Calculated properties

| Compound | Symmetry | System | Method | Lattice thermal conductivity along c at 300 K by the Boltzmann equation in HSE06 [W/(m K)] |
|---|---|---|---|---|
| CuCsPTe<sub>2</sub>Se | P2<sub>1</sub>/c, No. 14 | temperature: 300 | HSE06 | 0.39 |